DFT results

formula & space group & functional & result \\
\hline
FeRuO4 & I41md & r2SCAN+U & electron effective mass for density of states calculations 8.3 m_e; effective DOS Nc (T = 300 K) 6e+20 cm^-3; energy difference from the first conduction band to the next with the same spin 0.24 eV; valence-band hole effective mass 1.6 m_e; valence-band density-of-states effective mass 1.6 m_e; effective DOS Nv (T = 300 K) 5.1e+19 cm^-3 \\
CrMnCoSi & F-43m, no. 216 & r²SCAN & 3d-projected electron count per Cr site in the occupied bands 5.1; centre of gravity of the occupied Cr 3d states with respect to the Fermi energy -2.42 eV; 3d-projected electron count per Mn site in the occupied bands 6.0; centre of gravity of the occupied Mn 3d states with respect to the Fermi energy -2.36 eV; 3d-projected electron count per Co site in the occupied bands 7.9; centre of gravity of the occupied Co 3d states with respect to the Fermi energy -2.50 eV \\
Fr2MnI4 & P21/m, no. 11 & r2SCAN+U+rVV10 & distance between the nearest manganese and iodine atoms 2.69 Å; distance between the nearest francium and iodine atoms 3.84 Å \\
ScNiRhGa & F-43m, no. 216 & r²SCAN & cell volume per atom 14.3 Å^3/atom \\
KVTeO5 & P21/c, no. 14 & r2SCAN shifted to the HSE06 gap & refractive index at 589 nm approximately along c* 1.98; nb(589 nm) 1.98; principal refractive index at 589 nm (6° from a) 2.10 \\
ScTl & P4/mmm & r²SCAN & R(450 nm) 52 %; R(550 nm) 54 %; R(633 nm) 53 %; R(650 nm) 52 % \\
Mn3Pd2Au3 & P-62m, no. 189 & r²SCAN & net magnetic moment μ 0.00 Bohr magnetons per atom \\
Ca2MgSe3 & Cc, no. 9 & PBEsol & E_form -1.54 eV per atom \\